Calculated properties

According to evGW@r2SCAN, ilmenite-type ZnGeO3 in R-3 has a calculated largest energy gap near the Fermi level of 5.339 eV and a calculated E_LUMO − E_HOMO of 5.339 eV. According to r2SCAN+U, Zn3CoFe8O16 in P-4m2 (at 300 K) has a frequency at 50% cumulative lattice thermal conductivity for 100 nm grains of 89 1/cm and a frequency at 90% cumulative lattice thermal conductivity for 100 nm grains of 235 1/cm. At the r2SCAN+rVV10 with HSE06 band edges level, interstitial Se in NaSmSe2 in R-3m (remark: further charges may be stable) shows an emission FWHM at 300 K for electron capture in charge state +2 of 0.58 eV. At the r2SCAN level, CsPd(SO4)2 in P-1 shows a me* of 5.10 m0. According to r2SCAN, tetragonal BaPuF5 in P4/mmm has a net spin moment of 0.00 μB/atom. At the r2SCAN+rVV10 level, monoclinic Rb3U2NpTe6 in C2/m shows an effective hole mass parallel to a of 2.5 m0 and a m*h,b of 4.5 m0. At the r2SCAN level, tetragonal Rh2TiGe in I4/mmm shows a Rh 4d contribution to N(EF) in states per eV per Rh atom of 0.23, a Ti 3d contribution to N(EF) in states per eV per Ti atom of 0.46, a Ge 4s contribution to N(EF) in states per eV per Ge atom of 0.005 and a Ge 4p contribution to N(EF) in states per eV per Ge atom of 0.16. According to r2SCAN, tetragonal La9ScIn2 in P4/mmm has a net spin moment of 0.00 μB/atom.